RuNiZrSc (F-43m, #216) by r2SCAN meta-GGA -> occupation n_3d per Sc atom 1.8, scandium 3d band centre (filled states only, Fermi level at zero) -2.42 eV, occupation n_4d per Zr atom 3.0, zirconium 4d band centre (filled states only, Fermi level at zero) -2.67 eV, occupation n_3d per Ni atom 8.8, nickel 3d band centre (filled states only, Fermi level at zero) -2.22 eV
AgK2Rb3Br6 (C2/m, #12) by r2SCAN+rVV10 -> occupation n_4p per Br atom 5.7, Br 4p-band center vs. VBM (occupied states) -1.37 eV